* LiPtBi in F-43m: r2SCAN meta-GGA unit cell volume 253.8 Å³, number of atoms in the cell 12, volume per atom 21.15 Å³
* L12 Fe3Ni in #221: r2SCAN meta-GGA unit cell volume 46.64 Å³, number of formula units Z 1
* Ag4In3Sn2 in #194: r2SCAN meta-GGA unit cell volume 420.3 Å³, number of atoms in the cell 18
* HfPtS2Se2 in P3m1: DFT-LDA unit-cell volume (6 atoms) 123.0 Å³